Formula  Symmetry  System  Functional  Remark  Result
BiAsO4  P21/c  (011) surface, ending in O over O and BiAs, from the bulk band edges  DFT-HSE06  -  surface electron affinity 3.76 eV
CaCrTi(PO4)3 (01-12) surface  No. 161  -  r²SCAN+U  -  surface energy 0.93 J/m2
Sn2Pb3Se2Te3  No. 160  -  optB88-vdW  -  calculated band gap 0.34 eV
Y(0001) on FeSi-structured CoSi(110)  -  -  r²SCAN+rVV10  this method failed its lab check  work of separation 3.63 J/m²; work of adhesion (at most twice the metal's surface energy) 2.42 J/m²; contact angle 0 degrees
AsP  No. 11  -  r²SCAN+rVV10  -  plasma frequency 0.74 eV; rms Fermi velocity 2.88 ×10⁵ m/s; resistivity times mean free path 277 ×10⁻¹⁶ Ω m²; lowest plasma frequency 0.68 eV; highest plasma frequency 0.83 eV; resistivity times mean free path along best axis 214 ×10⁻¹⁶ Ω m²
La2Ru2Al3  No. 12  -  DFT-r2SCAN  -  states at the Fermi level per eV per atom of its element (La 5d) 0.54; states at the Fermi level per eV per atom of its element (La 4f) 0.070; states at the Fermi level per eV per atom of its element (Ru 4d) 0.58; states at the Fermi level per eV per atom of its element (Al 3p) 0.33
Li2TiSe3  No. 12  -  DFT-r2SCAN  -  volume 19.1 Å³/atom
MoPt2Ni  No. 123  -  HSE12s  -  density of states within about 0.2 eV of the Fermi level 0.455 states/eV per atom; spin polarisation near the Fermi level 32.78 %; largest spin moment on one atom 2.162 μB
TaIr2Pd  No. 123  -  DFT-r2SCAN  -  wavelength (dip in reflectance) 700 nm; reflectance (dip in reflectance) 53 %
Sc4AuGa3 (1 0 4) surface  No. 123  -  r²SCAN+rVV10  -  surface energy 1.37 J/m2
Ag2GeSiSe4  No. 31  -  r²SCAN+rVV10  -  energy above hull 54 meV/atom; cohesive energy 3.51 eV/atom; density 5.35 g/cm³
vertical YOBr/antimonene heterostructure of monolayers  -  -  r²SCAN+rVV10 with HSE06 band edges  this method failed a lab check: barrier for holes  hole barrier from the lower sheet into the upper 3.21 eV
SrTi2H6  Cmcm  -  DFT-r2SCAN  -  net magnetic moment 0.00 μB/atom
TiTl2  No. 164  -  optB86b-vdW  the magnetic order is undecided  largest atomic moment 0.60 μB; magnetisation 0.15 T; size of the spin polarisation at Fermi level 29 %; lead of parallel spins over the best other order 4.7 meV per magnetic atom
TlCu2NbS4  No. 40  -  r²SCAN shifted to the HSE06 gap  -  refractive index at 589 nm (along a) 2.76; refractive index at 589 nm (along b) 2.78; refractive index at 589 nm (along c) 2.91
LaMg4Pd2  No. 65  -  DFT-r2SCAN  -  nearest neighbours (Mg–Pd) 2.68 Å; nearest neighbours (La–Pd) 3.31 Å
ZnAlPS  R3m  -  a learned potential, Reuss's bound at 300 K, on a structure that the potential relaxed and DFT didn't  -  Reuss bulk modulus at 300 K by a learned potential 83.7 GPa
K2Tl3InI6  C2  -  HLE16  doubtful  mean electron effective mass 0.65 m_e
C18H14N2O3S  P-1  -  r²SCAN+rVV10  -  formation energy -0.09 eV/atom
Nd3TaO7  Cmcm  -  r²SCAN shifted to the HSE06 gap  -  refractive index at 589 nm (along a) 2.10; refractive index at 589 nm (along b) 2.09; refractive index at 589 nm (along c) 2.07
LaGaN  No. 166  -  DFT-r2SCAN  -  field gradient Vzz (La) 1.70 ×10²¹ V/m²; field gradient's asymmetry (La) 0.00; quadrupole coupling size (La) 8.49 MHz; highest NQR line (La) 1.82 MHz; field gradient Vzz (Ga) 2.45 ×10²¹ V/m²; field gradient's asymmetry (Ga) 0.00
La2GeSi2  C2/m  -  DFT-r2SCAN  -  nearest neighbours (Si–Si) 2.33 Å; nearest neighbours (Ge–Si) 2.50 Å; nearest neighbours (La–Si) 3.02 Å; nearest neighbours (La–Ge) 3.14 Å
alpha-alumina  No. 167  C-on-O substitution complexed with a C-on-O substitution  DFT-r2SCAN  C_O–C_O(-4) may not be converged; a level of C_O–C_O may be missing  transition level above valence band (-2/-4) 5.34 eV
TlInP2Se6  No. 2  -  DFT (LDA)  -  formation energy -0.24 eV/atom
NaAg3Br3I  No. 123  -  SG4  -  mean electronic relative permittivity 5.816; long-wavelength refractive index (mean over directions) 2.412
HfNi5P2  No. 71  -  DFT-r2SCAN  -  states at the Fermi level 0.70 per eV per atom
wurtzite-derived Zn2PN3  -  -  DFT-r2SCAN  -  lowest optical phonon at the zone centre (negative if imaginary) 130.8 cm⁻¹; mean electronic relative permittivity 5.020; long-wavelength refractive index (mean over directions) 2.240
CaCrCl6  No. 148  -  DFT-HSE06  -  net magnetic moment 0.25 μB/atom
YNi3Al2  Cmmm  -  BEEF-vdW  -  density of states within about 0.2 eV of the Fermi level 0.769 states/eV per atom
BiScO3  C2/c  Pb on Bi's site  DFT-HSE06  -  transition level above valence band (+1/-1) 1.23 eV; transition level below conduction band (+1/-1) 2.66 eV
Ca2SnSe4  No. 62  -  r²SCAN+rVV10  -  nearest neighbours (Sn–Se) 2.50 Å; nearest neighbours (Ca–Se) 2.90 Å
Ba2LaMnTe5  No. 36  -  r²SCAN+rVV10  -  shear modulus 16.3 GPa; Young's modulus 41.8 GPa; Poisson ratio 0.29; density 5.61 g/cm³; hydrostatic bulk modulus 32.1 GPa; universal anisotropy index 0.48